We ran PET-OMat-S (machine-learned potential) on hexagonal diamond silicon in P63/mmc and found that its cell volume (4 atoms) is 81.68 Å³.
When cubic zirconium nitride is calculated with DFT (PBEsol), the volume of the conventional unit cell (8 atoms) is 94.28 Å³.
When CeB4 in P4/mbm is calculated with PBE0, the cell volume is 204.2 Å³, the number of atoms in the cell is 20 and the volume per atom is 10.21 Å³.
We ran DFT (r2SCAN) on Pt2CdCu in P4mm and found that its volume of the conventional unit cell is 60.99 Å³ and its number of atoms in the cell is 4.
When vysotskite (palladium sulfide) is calculated with PET-OMATPES (a learned potential that was trained on r²SCAN), at its own relaxed structure and not DFT's, the unit cell volume is 278.1 Å³ and the number of atoms in the cell is 16.
We ran r²SCAN+rVV10 on ScAsO4·H2O in C2/c and found that its unit cell volume (Z = 4) is 400.3 Å³ and its volume per atom is 11.12 Å³.
We ran DFT (r2SCAN) on Ba2H3NO6 in P-62m and found that its unit cell volume is 158.9 Å³, its number of formula units Z is 1 and its volume per atom is 13.24 Å³.
We ran DFT (PBEsol) on MgHgTe2 in P-4m2 and found that its unit cell volume is 135.6 Å³ and its number of formula units Z is 1.